4H-SiC, C_{Si}–N_{i} pair / HSE06 hybrid DFT (remark: C_Si–N_i(+2) can rearrange into a lower defect; the host may rearrange around C_Si–N_i(+2); C_Si–N_i can rearrange into a lower defect; N_i can rearrange into a lower defect) / Eb for (C_{Si}-N_{i})^2+ from C_{Si}^0 + N_{i}^2+ (isolated defects minus complex): 3.24 eV
monoclinic HfO2 [P21/c], C_{O}–Zr_{Hf} pair / PBE0 (remark: C_O–Zr_Hf(+6) has rearranged away from the named sites; C_O–Zr_Hf(+6) may not be converged; the host may rearrange around C_O(+6); C_O(+6) may not be converged) / Eb for (C_{O}-Zr_{Hf})^6+ from C_{O}^6+ + Zr_{Hf}^0 (isolated defects minus complex): 0.01 eV
GaAs, V_{As}–V_{Ga} pair / HSE06 hybrid DFT (remark: v_As can rearrange into a lower defect; v_Ga can rearrange into a lower defect) / Eb for (V_{As}-V_{Ga})^1+ from V_{As}^1+ + V_{Ga}^0 (isolated defects minus complex): 2.11 eV / Eb for (V_{As}-V_{Ga})^0 from V_{As}^1+ + V_{Ga}^1- (isolated defects minus complex): 2.31 eV / Eb for (V_{As}-V_{Ga})^2- from V_{As}^1+ + V_{Ga}^3- (isolated defects minus complex): 1.96 eV
GaN, Zn_{Ga}–Ga_{i} pair / HSE06 hybrid DFT (remark: Zn_Ga–Ga_i(+2) has rearranged away from the named sites) / Eb for (Zn_{Ga}-Ga_{i})^2+ from Zn_{Ga}^1- + Ga_{i}^3+ (isolated defects minus complex): 3.47 eV
h-BN [P63/mmc], Be on B's site next to a vacancy of B / HSE06 hybrid DFT (remark: Be_B–v_B(-3) may not be converged; Be_B–v_B can rearrange into a lower defect; v_B can rearrange into a lower defect) / Eb for (Be_{B}-V_{B})^3- from Be_{B}^1- + V_{B}^2- (isolated defects minus complex): -0.98 eV
MgO, Ga_{Mg}–Ti_{Mg} pair / r2SCAN meta-GGA / Eb for (Ga_{Mg}-Ti_{Mg})^3+ from Ga_{Mg}^1+ + Ti_{Mg}^2+ (isolated defects minus complex): -0.88 eV / Eb for (Ga_{Mg}-Ti_{Mg})^2+ from Ga_{Mg}^1+ + Ti_{Mg}^1+ (isolated defects minus complex): -0.41 eV / Eb for (Ga_{Mg}-Ti_{Mg})^1+ from Ga_{Mg}^1+ + Ti_{Mg}^0 (isolated defects minus complex): 0.00 eV / Eb for (Ga_{Mg}-Ti_{Mg})^1- from Ga_{Mg}^1- + Ti_{Mg}^0 (isolated defects minus complex): 0.31 eV
InGaZnO4 [P2/m], W_{In}–Zn_{Ga} pair, an ordered alloy / r2SCAN meta-GGA (remark: W_In(+3) may not be converged) / Eb for (W_{In}-Zn_{Ga})^2+ from W_{In}^3+ + Zn_{Ga}^1- (isolated defects minus complex): 0.96 eV
alpha-quartz GeO2, Al_{Ge}–N_{O} pair / HSE06 hybrid DFT / Eb for Fermi level in the middle of the gap (isolated defects minus complex): -0.12 eV / Eb for Fermi level at the conduction band minimum (isolated defects minus complex): -1.23 eV / Eb for neutral defects (isolated defects minus complex): 1.16 eV
GaSb, Te_{Sb}–V_{Ga} pair / HSE06 hybrid DFT / Eb for (Te_{Sb}-V_{Ga})^0 from Te_{Sb}^1+ + V_{Ga}^1- (isolated defects minus complex): 0.71 eV / Eb for (Te_{Sb}-V_{Ga})^1- from Te_{Sb}^1+ + V_{Ga}^2- (isolated defects minus complex): 0.93 eV / Eb for (Te_{Sb}-V_{Ga})^2- from Te_{Sb}^1+ + V_{Ga}^3- (isolated defects minus complex): 1.08 eV
β-Ga2O3 [C2/m], Ca_{Ga}–Li_{i} pair / HSE06 hybrid DFT / Eb for (Ca_{Ga}-Li_{i})^1+ from Ca_{Ga}^0 + Li_{i}^1+ (isolated defects minus complex): 0.31 eV / Eb for (Ca_{Ga}-Li_{i})^0 from Ca_{Ga}^1- + Li_{i}^1+ (isolated defects minus complex): 0.58 eV
AlAs, O_{As}–Te_{As} pair / r2SCAN meta-GGA / Eb for (O_{As}-Te_{As})^2+ from O_{As}^1+ + Te_{As}^1+ (isolated defects minus complex): -0.18 eV
ZnO, Ag_{Zn}–V_{O} pair / HSE06 hybrid DFT / Eb for Fermi level at the valence band maximum (isolated defects minus complex): 0.58 eV / Eb for Fermi level in the middle of the gap (isolated defects minus complex): 1.75 eV / Eb for Fermi level at the conduction band minimum (isolated defects minus complex): 1.73 eV / Eb for neutral defects (isolated defects minus complex): 2.21 eV